First-principles data

SCAN+rVV10 run on silver thioaluminate (space group R-3m, #166) finished: volume of the conventional unit cell (hexagonal axes) = 231.0 Å³, number of atoms in the cell = 12
r²SCAN run on orthorhombic CuGeO3 (space group Pmma) finished: volume of the conventional unit cell = 121.5 Å³, number of atoms in the cell = 10, volume per atom = 12.15 Å³
r²SCAN+rVV10 run on Te6 Tl3 U2 Y1 (space group C2/m, #12) finished: volume of the conventional unit cell (24 atoms) = 845.8 Å³
r²SCAN run on HoMoO4Cl (space group C2/m) finished: volume of the conventional unit cell (28 atoms) = 475.4 Å³, volume per atom = 16.98 Å³
PET-OMat-S (machine-learned potential) run on Al1 Cu1 Mo1 Ni1 (space group P4mm, #99) finished: volume of the conventional unit cell = 51.76 Å³, number of atoms in the cell = 4
r²SCAN run on Hg1 O4 U1 (space group Cmmm, #65) finished: volume of the conventional unit cell = 186.2 Å³, number of formula units Z = 2, volume per atom = 15.52 Å³
HSE06+D3 run on Gd3Ga5O12 (space group Ia-3d) finished: volume of the conventional unit cell (Z = 8) = 1854 Å³
r²SCAN run on Mn3 Os2 Si3 (space group P63/mcm, #193) finished: volume of the conventional unit cell = 221.1 Å³, number of atoms in the cell = 16
HSE06 run on MnSn2O6 (space group P42/mnm) finished: volume of the conventional unit cell (18 atoms) = 198.5 Å³
r²SCAN+D3(BJ) run on lithium monouranate (space group Cmmm, #65) finished: volume of the conventional unit cell = 173.8 Å³, number of atoms in the cell = 14
r²SCAN run on Ag1 Cl6 Cs1 Ru1 (space group P312, #149) finished: volume of the conventional unit cell = 293.0 Å³, number of atoms in the cell = 9
GGA-PBEsol run on CsBF4 (space group Pnma) finished: volume of the conventional unit cell = 427.2 Å³, number of atoms in the cell = 24